DFT results

[MS-B86bl] Nb5Te4 (#87), +3% axial strain along [001] at fixed cross-section: calculated band gap = 0.0 eV
[r2SCAN meta-GGA] LaRu2PN (#63): real relative permittivity (n² − k²) at 633 nm = -2.0, Im(ε) at 633 nm = 22
[r2SCAN meta-GGA] IrPd2Bi4 (#12): free-carrier plasma energy without interband screening = 4.56 eV, minimum unscreened ħω_p over polarizations = 3.62 eV, lowest plasmon frequency = 15.73 eV, plasmonic figure of merit −ε′/ε″ at 633 nm = 0.40, absorptance averaged over the solar spectrum in the opaque limit = 34 %, fraction of daylight transmitted by a 10-nm-thick film = 22 %
[r2SCAN meta-GGA] Cs3Pt2O4 (#63): energy offset ΔE to the next same-spin valence band = 0.00 eV